DFT results

PtPdNi2 [R3m, no. 160]
functional: MACE-MPA-0 (machine-learned potential)
conventional cell volume (hexagonal axes, Z = 3): 161.9 Å³

Ti2Rh2AsP [P-4m2]
functional: HSEsol
conventional cell volume: 93.76 Å³
number of atoms in the cell: 6

Ba6MgZnS8 [R32]
functional: DFT-PBEsol
conventional cell volume (hexagonal axes): 1361 Å³
number of formula units Z: 3
volume per atom: 28.35 Å³

AlCl3 [C2/m]
functional: r²SCAN+D4
conventional cell volume: 357.9 Å³
number of atoms in the cell: 16

scheelite strontium tungstate
functional: r²SCAN+D3
conventional cell volume: 347.5 Å³
number of formula units Z: 4
volume per atom: 14.48 Å³

Sb2PBi [I-42d, no. 122]
functional: DFT-PBEsol
conventional cell volume: 410.2 Å³
number of formula units Z: 4
volume per atom: 25.64 Å³

SrCuCrTe3 [P21/m, no. 11]
functional: r²SCAN+rVV10
conventional cell volume: 318.2 Å³
number of atoms in the cell: 12

SrFeRhAs2 [I-4m2]
functional: DFT (r2SCAN)
conventional cell volume (Z = 2): 198.6 Å³
volume per atom: 19.86 Å³